Calculated properties

Formula & Symmetry & Method & Result \\
\hline
MgTaAu2 & P4/mmm & mBEEF & unit cell volume 67.22 Å³; number of formula units Z 1 \\
AlPt3 & Pm-3m & AM05 & conventional cell volume 57.73 Å³; number of formula units Z 1; volume per atom 14.43 Å³ \\
PtTeI8 & P2 & optB86b-vdW & unit cell volume 376.2 Å³; number of formula units Z 1 \\
ReRh & P4/mmm & PBE & cell volume (2 atoms) 28.74 Å³; volume per atom 14.37 Å³ \\
CdMg5O6 & Cm & PBEsol & volume of the conventional unit cell 301.4 Å³; number of atoms in the cell 24 \\
Sc2TiSnO6 & R-3 & r2SCAN+rVV10 & volume of the unit cell (hexagonal axes) 810.6 Å³; number of atoms in the cell 60 \\
Li2CdSiTe4 & P1 & SevenNet-0 (machine-learned potential) & unit cell volume 487.1 Å³; number of atoms in the cell 16 \\
β-K2SO4-type Ba2SiO4 & - & r2SCAN+rVV10 & unit cell volume 440.4 Å³; number of formula units Z 4 \\
RbNaMoO4 & Pna2_1 & r2SCANh & volume of the conventional unit cell (Z = 4) 539.6 Å³ \\
CaCrO4 & I41/amd & HSE06 & unit cell volume (Z = 4) 329.5 Å³ \\
La2MnNiO6 & Fm-3m & PET-OMat-S (machine-learned potential) & cell volume 470.1 Å³; number of atoms in the cell 40 \\
LiSrSb & P4/nmm & MS0 & volume of the conventional unit cell (6 atoms) 167.2 Å³ \\
Hf3WN4 & Cmmm & PBEsol & cell volume 176.1 Å³; number of atoms in the cell 16 \\
Ge2P2Se6 & R-3 & r2SCAN+rVV10 & unit cell volume (hexagonal axes) 750.9 Å³; number of atoms in the cell 30 \\
ZrCl2Br2 & P2/c & HSE06+D3(BJ) & unit-cell volume (Z = 2) 292.6 Å³ \\
LiPt2Sn & Fm-3m & optB88-vdW & volume of the conventional unit cell (Z = 4) 257.5 Å³ \\